Computed values

FrRu2O8 (space group R-3m) by DFT (r2SCAN) => distance to the convex hull 25 meV atom⁻¹, electronic density of states at the Fermi level N(E<sub>F</sub>) 0.67 per eV per atom, unrenormalised electronic heat capacity coefficient 17.3 mJ/(mol K²), density 4.30 g/cm3, heat of formation with spin-orbit effects included -0.967 eV/atom
TaMo (space group Fd-3m) by PBEsol+DMFT => electronic heat capacity coefficient 3.700 mJ/(mol K²)
Nb<sub>2</sub>Ag (space group Cmmm) by PBEsol+DMFT => electronic heat capacity coefficient 8.157 mJ/(mol K²)
Zn-alloyed Cu<sub>3</sub>Al (Zn site fraction 1/6 on the Al sublattice) by DFT (r2SCAN) => (V<sub>compound</sub> − V<sub>elements</sub>)/V<sub>elements</sub> -3.81 %, formation enthalpy -0.180 eV/atom, decomposition energy (compound minus competing phases) -0.0029 eV/atom
Zn-alloyed Cu<sub>5</sub>Sn<sub>4</sub> (Zn site fraction 2/12 on the Sn sublattice) by DFT (r2SCAN) => (V<sub>compound</sub> − V<sub>elements</sub>)/V<sub>elements</sub> -5.05 %, formation enthalpy -0.0360 eV/atom, decomposition energy (compound minus competing phases) 0.019 eV/atom
Mg<sub>4</sub>PdAg<sub>2</sub>Au (space group R-3m) by DFT (r2SCAN) => distance to the convex hull 0.0 meV atom⁻¹, cohesive energy E<sub>c</sub> 2.96 eV/atom, electronic density of states at the Fermi level N(E<sub>F</sub>) 0.26 per eV per atom, unrenormalised electronic heat capacity coefficient 4.80 mJ/(mol K²), density 7.41 g/cm3, heat of formation with spin-orbit effects included -0.452 eV/atom
a-Al<sub>15.1</sub>Sn<sub>11.3</sub>In<sub>7.5</sub>Ga<sub>3.8</sub>O<sub>62.3</sub> by r²SCAN+rVV10 (remark: a learned potential made the glass) => vibrational entropy at 300 K 2.10 k_B per atom, ZPVE 75.9 meV atom⁻¹
Ca<sub>2</sub>Pt<sub>4</sub>Ga<sub>3</sub>As (space group P-4m2) by DFT (r2SCAN) => distance to the convex hull 61 meV atom⁻¹, cohesive energy E<sub>c</sub> 4.73 eV/atom, electronic density of states at the Fermi level N(E<sub>F</sub>) 0.29 per eV per atom, unrenormalised electronic heat capacity coefficient 6.9 mJ/(mol K²), density 10.17 g/cm3, heat of formation with spin-orbit effects included -0.883 eV/atom
BaY4Au5 (space group P4/mmm) by DFT (r2SCAN) => distance to the convex hull 53 meV atom⁻¹, cohesive energy E<sub>c</sub> 4.43 eV/atom, electronic density of states at the Fermi level N(E<sub>F</sub>) 0.61 per eV per atom, unrenormalised electronic heat capacity coefficient 14.4 mJ/(mol K²), density 10.03 g/cm3, heat of formation with spin-orbit effects included -0.895 eV/atom
AuZn<sub>3</sub>Ga (space group P2<sub>1</sub>) by DFT (r2SCAN) => distance to the convex hull 92 meV atom⁻¹, cohesive energy E<sub>c</sub> 2.19 eV/atom, electronic density of states at the Fermi level N(E<sub>F</sub>) 0.26 per eV per atom, unrenormalised electronic heat capacity coefficient 3.00 mJ/(mol K²), density 9.59 g/cm3, heat of formation with spin-orbit effects included -0.061 eV/atom
Au5Zn8 with Pt on 5 of 10 Au sites and Sn on 2 of 16 Zn sites by DFT (r2SCAN) (remark: it fails the test of stability) => (V<sub>compound</sub> − V<sub>elements</sub>)/V<sub>elements</sub> -2.82 %, formation enthalpy -0.322 eV/atom, decomposition energy (compound minus competing phases) 0.060 eV/atom
Sr<sub>5</sub>Ir<sub>3</sub>O<sub>12</sub> (space group P-62m) by DFT (r2SCAN) => S<sub>vib</sub> at 50 K 30 J/(mol K), S<sub>vib</sub> at 100 K 112 J/(mol K), S<sub>vib</sub> at 200 K 284 J/(mol K), S<sub>vib</sub> at 298 K 428 J/(mol K), S<sub>vib</sub> at 600 K 736 J/(mol K), S<sub>vib</sub> at 1000 K 982 J/(mol K)
A15 Mo3Sn (space group Pm-3n) by DFT (r2SCAN) => distance to the convex hull 55 meV atom⁻¹, cohesive energy E<sub>c</sub> 4.98 eV/atom, electronic density of states at the Fermi level N(E<sub>F</sub>) 0.55 per eV per atom, unrenormalised electronic heat capacity coefficient 5.24 mJ/(mol K²), density 10.22 g/cm3, heat of formation with spin-orbit effects included 0.056 eV/atom
PtAsS (space group Pca2<sub>1</sub>) by DFT (r2SCAN) => distance to the convex hull 79 meV atom⁻¹, cohesive energy E<sub>c</sub> 4.28 eV/atom, electronic density of states at the Fermi level N(E<sub>F</sub>) 0.44 per eV per atom, unrenormalised electronic heat capacity coefficient 3.12 mJ/(mol K²), density 9.31 g/cm3, heat of formation with spin-orbit effects included -0.426 eV/atom
half-Heusler NbIrGe (space group F-43m) by DFT-PBEsol => wavenumber of the lowest-lying optical phonon at the Brillouin zone centre (negative if imaginary) 200.1 cm^-1, mean linear thermal expansivity at 300 K 5.515 10⁻⁶/K, Grüneisen parameter at 300 K 1.569, heat capacity at 300 K under constant pressure 70.29 J/(mol K), 298.15 K entropy 91.05 J/(mol K)
gamma-TiAl (space group P4/mmm) by DFT (r2SCAN) => wavenumber of the lowest-lying optical phonon at the Brillouin zone centre (negative if imaginary) 279.9 cm^-1, mean linear thermal expansivity at 300 K 8.638 10⁻⁶/K, Grüneisen parameter at 300 K 1.347, heat capacity at 300 K under constant pressure 45.74 J/(mol K), 298.15 K entropy 47.14 J/(mol K) [experimental value: TiAl (δ): standard entropy 52.3 J/(mol K) (298 K); TiAl (L1_0, P4/mmm): linear thermal expansion coefficient 11 10⁻⁶/K]